According to r2SCAN+rVV10 shifted to the HSE06 gap, Ag$_{2}$Se$_{2}$SnTe (#36) has a calculated blueshift of the absorption onset from the bandgap of 0.03 eV, a threshold energy for direct absorption of 10 per micrometer of 1.74 eV, an α at 589 nm (direct transitions only) of 20 per μm and a photovoltaic efficiency limit of a 0.5 μm film from direct optical transitions of 23.9 %.
At the r2SCAN+U shifted to the HSE06 gap level, Ra2La2Mn4O11 (Cmmm) shows a calculated blueshift of the absorption onset from the bandgap of 0.84 eV, a threshold energy for direct absorption of 10 per micrometer of 2.87 eV, an α at 589 nm (direct transitions only) of 0.00 per μm and a photovoltaic efficiency limit of a 0.5 μm film from direct optical transitions of 7.8 %.
At the r2SCAN shifted to the HSE06 gap with spin–orbit coupling level, InK$_{3}$Pb$_{8}$Rb$_{2}$ (#166) shows a calculated blueshift of the absorption onset from the bandgap of 0.07 eV, a threshold energy for direct absorption of 10 per micrometer of 0.59 eV, an α at 589 nm (direct transitions only) of 53 per μm and a photovoltaic efficiency limit of a 0.5 μm film from direct optical transitions of 7.3 %.
At the r2SCAN shifted to the HSE06 gap level, NaO$_{6}$OsYb$_{2}$ (#31) shows a calculated blueshift of the absorption onset from the bandgap of 0.84 eV, a threshold energy for direct absorption of 10 per micrometer of 3.26 eV, an α at 589 nm (direct transitions only) of 0.00 per μm and a photovoltaic efficiency limit of a 0.5 μm film from direct optical transitions of 1.8 %.
At the r2SCAN+rVV10 shifted to the HSE06 gap level, SrLaAgTe3 (P21/m) shows a calculated blueshift of the absorption onset from the bandgap of 0.79 eV, a threshold energy for direct absorption of 10 per micrometer of 2.78 eV, an α at 589 nm (direct transitions only) of 1.0 per μm and a photovoltaic efficiency limit of a 0.5 μm film from direct optical transitions of 13.8 %.
At the r2SCAN+rVV10 shifted to the HSE06 gap level, C$_{14}$H$_{10}$N$_{2}$O$_{2}$ (#2) shows a calculated blueshift of the absorption onset from the bandgap of 0.02 eV, a threshold energy for direct absorption of 10 per micrometer of 2.53 eV, an α at 589 nm (direct transitions only) of 0.00 per μm and a photovoltaic efficiency limit of a 0.5 μm film from direct optical transitions of 12.7 %.
At the r2SCAN shifted to the HSE06 gap with spin–orbit coupling level, BaBi$_{2}$Sr$_{2}$ (#164) shows a calculated blueshift of the absorption onset from the bandgap of 0.23 eV, a threshold energy for direct absorption of 10 per micrometer of 1.61 eV, an α at 589 nm (direct transitions only) of 25 per μm and a photovoltaic efficiency limit of a 0.5 μm film from direct optical transitions of 26.7 %.
At the r2SCAN+rVV10 shifted to the HSE06 gap level, Cu$_{3}$SeTaTe$_{3}$ (#160) shows a calculated blueshift of the absorption onset from the bandgap of 0.72 eV, a threshold energy for direct absorption of 10 per micrometer of 2.68 eV, an α at 589 nm (direct transitions only) of 0.00 per μm and a photovoltaic efficiency limit of a 0.5 μm film from direct optical transitions of 9.3 %.
According to r2SCAN+rVV10 shifted to the HSE06 gap, CI$_{2}$Y$_{2}$ (#164) has a calculated blueshift of the absorption onset from the bandgap of 0.45 eV, a threshold energy for direct absorption of 10 per micrometer of 1.63 eV, an α at 589 nm (direct transitions only) of 16 per μm and a photovoltaic efficiency limit of a 0.5 μm film from direct optical transitions of 19.8 %.
According to r2SCAN shifted to the HSE06 gap, BiIn2RuO8 (Cmmm) has a calculated blueshift of the absorption onset from the bandgap of 0.32 eV, a threshold energy for direct absorption of 10 per micrometer of 2.48 eV, an α at 589 nm (direct transitions only) of 2.5 per μm and a photovoltaic efficiency limit of a 0.5 μm film from direct optical transitions of 22.0 %.
According to r2SCAN shifted to the HSE06 gap with spin–orbit coupling, Li4SrBi2 (R-3m) has a calculated blueshift of the absorption onset from the bandgap of 0.59 eV, a threshold energy for direct absorption of 10 per micrometer of 1.89 eV, an α at 589 nm (direct transitions only) of 28 per μm and a photovoltaic efficiency limit of a 0.5 μm film from direct optical transitions of 7.0 %.
At the r2SCAN+rVV10 shifted to the HSE06 gap level, ordered Cu$_{3}$Ta$_{0.5}$Nb$_{0.5}$Te$_{4}$ (#115) shows a calculated blueshift of the absorption onset from the bandgap of 0.58 eV, a threshold energy for direct absorption of 10 per micrometer of 2.36 eV, an α at 589 nm (direct transitions only) of 0.31 per μm and a photovoltaic efficiency limit of a 0.5 μm film from direct optical transitions of 14.0 %.
At the r2SCAN shifted to the HSE06 gap level, CmSF (#129) shows a calculated blueshift of the absorption onset from the bandgap of 0.74 eV, a threshold energy for direct absorption of 10 per micrometer of 3.59 eV, an α at 589 nm (direct transitions only) of 0.00 per μm and a photovoltaic efficiency limit of a 0.5 μm film from direct optical transitions of 6.1 %.
According to r2SCAN+rVV10 shifted to the HSE06 gap, Ba3CaP2Br2 (Cm) has a calculated blueshift of the absorption onset from the bandgap of 0.06 eV, a threshold energy for direct absorption of 10 per micrometer of 2.57 eV, an α at 589 nm (direct transitions only) of 2.5 per μm and a photovoltaic efficiency limit of a 0.5 μm film from direct optical transitions of 21.4 %.
According to r2SCAN+rVV10 shifted to the HSE06 gap, DyHoNa$_{2}$Te$_{4}$ (#10) (remark: 4f levels left out) has a calculated blueshift of the absorption onset from the bandgap of 1.09 eV, a threshold energy for direct absorption of 10 per micrometer of 2.94 eV, an α at 589 nm (direct transitions only) of 0.00 per μm and a photovoltaic efficiency limit of a 0.5 μm film from direct optical transitions of 3.6 %.
According to r2SCAN+rVV10 shifted to the HSE06 gap, CaK$_{2}$SnTe$_{4}$ (#121) has a calculated blueshift of the absorption onset from the bandgap of 0.64 eV, a threshold energy for direct absorption of 10 per micrometer of 2.61 eV, an α at 589 nm (direct transitions only) of 0.16 per μm and a photovoltaic efficiency limit of a 0.5 μm film from direct optical transitions of 12.0 %.